Calculations on GaTiCl₆ [R3, No. 146] with optB88-vdW (remark: another spin order may be lower) yield a magnetic moment per formula unit of 1.00 μB.

Calculations on IrCa₄O₆ [R3̄c, No. 167] with PBE0 (remark: the magnetic order is undecided) yield a total spin moment of 1.00 μB per formula unit.

Calculations on L10 NiCo [P4/mmm, No. 123] with r²SCAN yield a magnetic moment of 2.6 μB/formula unit.

With r²SCAN, we obtain for Ca26HgS27 [Fm-3m] a magnetic moment per formula unit of 0.00 μB.

Calculations on SnTc₂Zr [Fm3̄m, No. 225] with GGA-PBE yield a total moment μ_tot of 0.00 μB per formula unit.

With GGA-PBEsol, we obtain for NdKTe₂ [R3̄m, No. 166] (remark: other calculations of this phase find no net moment) a total spin moment per formula unit of 3.0 μB.

With MS1, we obtain for FeCs₂F₄ [I4/mmm, No. 139] (remark: other calculations of this phase find no net moment) a net moment of 4.00 μB/formula unit.

With r²SCAN, we obtain for Os₄CoTa₂ScB₂ [P4/mbm, No. 127] (remark: the magnetic order is undecided) a total magnetic moment per formula unit of 0.00 μB.

Calculations on Sc₉O₅Te₅ [P4/n, No. 85] with r2SCAN+rVV10 yield a net magnetic moment of 0.00 μB per formula unit.

Calculations on ZnAg₂Mg [Fm3̄m, No. 225] with r²SCAN yield a total spin moment of 0.00 μB/formula unit.

Calculations on In2HfGeTe6 [R3] with r2SCAN+rVV10 yield a net magnetic moment of 0.00 μB/formula unit.

Calculations on L12 Mn₃Sb [Pm3̄m, No. 221] with r²SCAN yield a net magnetic moment of 3.19 μB per formula unit.

Calculations on elpasolite GaNaRb₂F₆ with r²SCAN yield a magnetic moment per formula unit of 0.00 μB.

With r2SCAN+SOC, we obtain for ScMnRuGe2 [I-4m2] (remark: another spin order may be lower) a net magnetic moment of 2.90 μB per formula unit.

Calculations on MgCu₂O₄ [P2/m, No. 10] with r2SCAN+U yield a net moment per formula unit of 0.00 μB.

With r²SCAN, we obtain for ZnAl4 [R-3m] a net moment per formula unit of 0.00 μB.

Calculations on Bi₂Ca₃O [Cmcm, No. 63] with r²SCAN yield a total spin moment of 0.00 μB/formula unit.

With r2SCAN+rVV10, we obtain for Be₁₂NiLa [Fm3̄c, No. 226] a net magnetic moment of 0.00 μB/formula unit.

Calculations on α-manganese arsenide [P6₃/mmc, No. 194] with LAK yield a net moment per formula unit of 3.51 μB.

Calculations on BaFe₂P₄O₁₄ [P1̄, No. 2] with HSE yield a net magnetic moment of 0.00 μB/formula unit.

Calculations on Bi₃Cu₃Ni₂ [C2/m, No. 12] with r2SCAN+rVV10 yield a total magnetic moment of 0.00 μB/formula unit.

With r2SCANh, we obtain for Zn₁₆Ge₈Si₇CN₃₂ [P1, No. 1] a total spin moment of 0.00 μB per formula unit.

With r²SCAN, we obtain for HgMgSeS [R3m, No. 160] a magnetic moment per formula unit of 0.00 μB.

Calculations on MnTiF6 [P-1] with r²SCAN yield a magnetic moment per formula unit of 0.00 μB.